First-principles data

N1 Sc1 Zn1 Zr2 (P4/mmm, tetragonal) / r²SCAN / E_form -0.98 eV/atom
Ag3 As1 S4 (Pmn21, orthorhombic), Ag self-interstitial (Ag_i) / r2SCAN with HSE06 band edges (remark: further charges may be stable) / ZPL energy for hole capture by the -1 charge state 1.13 eV / reorganization energy for hole capture by the q = -1 defect 0.31 eV / average vibrational quantum for hole capture by a center of charge -1 19 meV / lower bound on the Huang–Rhys factor S for hole capture in charge state -1 15.9 / classical barrier height E_b for nonradiative h⁺ capture at q = -1 0.54 eV / luminescence band maximum for radiative capture of a hole by the defect with charge -1 0.82 eV
Cl6 Na2 Tl1 U1 (R3, rhombohedral) / r2SCAN+U / μ_0M 0.12 T
Al1 Pd6 Y1 (P4/mmm, tetragonal) / r2SCAN+D3(BJ) / electronic density of states near the Fermi level (within about 0.4 eV) 0.610 states/eV per atom
LaTiAsO2 (Cmcm) / r²SCAN / first-neighbor distance r(Ti–O) 1.89 Å / first-neighbor distance r(La–O) 2.50 Å / first-neighbor distance r(Ti–As) 2.65 Å
Al12 La3 O48 Sb1 Sc7 Y9 (R3, rhombohedral), (10-11) surface plane / r²SCAN (remark: may be polar) / surface energy γ 1.79 J m-2
sulfohalite (Na6(SO4)2ClF), hole transport / HSE06+SOC (remark: The holes are so heavy that they may hop rather than move in bands, which the calculation assumes) / maximum PF/τ at room temperature 4.9 ×10¹⁰ W/(m K² s) / maximum PF/τ at 600 K 7.5 ×10¹⁰ W/(m K² s) / maximum PF/τ at 900 K 7.6 ×10¹⁰ W/(m K² s)
Ce4 S22 Tm11 (C2/m, monoclinic) / r²SCAN / mean atomic volume 23.2 A^3/atom